tetragonal SrAg2Ge2 [No. 139]; r2SCAN meta-GGA; electron-phonon resistivity at 300 K: 13.0 μΩ cm
triclinic Zn2Cr3O8 [No. 2]; HSE06 hybrid DFT; maximum magnitude of the atomic-sphere moment μ(Cr): 1.75 μ_B
W3Fe [R-3m]; vdW-DF (remark: doubtful: it includes the strain energy of another functional's geometry); formation enthalpy: 0.16 eV atom⁻¹
YPd2ZnGa2 [P-3m1]; r2SCAN meta-GGA; real permittivity ε′ at 633 nm: -11; imaginary part of the dielectric function at 633 nm: 15
NASICON-type CdZr4(PO4)6, mobile electrons; r²SCAN with spin–orbit coupling (remark: The electrons are so heavy that they may hop rather than move in bands, which the calculation assumes); 600 K Seebeck coefficient when doped to 1e+18 carriers per cubic centimeter: -726 μV/K; 600 K Seebeck coefficient when doped to 1e+19 carriers per cubic centimeter: -528 μV/K; 600 K Seebeck coefficient when doped to 1e+20 carriers per cubic centimeter: -328 μV/K; 600 K Seebeck coefficient when doped to 1e+21 carriers per cubic centimeter: -111 μV/K
K(110) (Im-3m) deposited on InGaO3(0001) (P63/mmc); r²SCAN+rVV10 (remark: this method failed a lab check: work of separation); ideal work of separation (W_sep): 1.83 J m-2
cubic Nb3AuZn [No. 198]; r2SCAN meta-GGA; plasma frequency: 1.98 eV; rms band velocity at the Fermi level: 1.84 ×10⁵ m/s; interconnect figure of merit ρλ: 25.0 ×10⁻¹⁶ Ω m²
orthorhombic LiCoN [No. 31], +4.5% biaxial strain in the (010) plane, other dimensions held; MACE-MPA-0 (machine-learned potential); strain energy: 23.05 meV atom⁻¹; mean in-plane stress (negative in compression): 7.561 GPa
Ag2GaIO6 [R-3], (01-15) surface; r²SCAN+rVV10; surface energy σ: 0.87 J m-2
KZrO3 [C2/m]; HSE06+BSE; exciton binding energy (lowest direct state): 1.756 eV; energy of the first bright exciton: 3.671 eV; n at 589 nm including e–h interaction: 2.030
monoclinic RbLaW2O8 [No. 12], oxygen vacancy defect (VO), site 4i at 0.49 0 0.65; r²SCAN with HSE06 band edges; PL FWHM (300 K, hole capture, initial charge +1): 0.68 eV
Zr3Ni6Zn2 [Im-3m]; r2SCAN meta-GGA; Zr 4d projected DOS at the Fermi level (states/eV per Zr atom): 0.83; Ni 3d projected DOS at the Fermi level (states/eV per Ni atom): 0.43; Zn 3d projected DOS at the Fermi level (states/eV per Zn atom): 0.010
orthorhombic Ru3Al2B2 [No. 65]; r2SCAN meta-GGA; absorptive part of the interband relative permittivity at 0.5 eV: 39; absorptive part of the interband relative permittivity at 0.75 eV: 27; absorptive part of the interband relative permittivity at 1 eV: 24; absorptive part of the interband relative permittivity at 1.25 eV: 21; absorptive part of the interband relative permittivity at 1.5 eV: 16; absorptive part of the interband relative permittivity at 2 eV: 16
SrPt5 [P6/mmm]; r2SCAN meta-GGA; per cent change in a-axis length for a unit-cell volume change of 1 per cent: 0.41; relative change in cell parameter c (%) for a relative volume change of 1%: 0.18
monoclinic Ba2Ca3Si2N6 [No. 12]; r2SCAN meta-GGA; bulk elastic modulus: 86 GPa
Sc0.6Hf0.4O1.7 in contact with GaN; r²SCAN with hybrid band edges (remark: a learned potential made the glass; this method failed a lab check: barrier for electrons); ΔE_c (insulator minus the semiconductor): 1.79 eV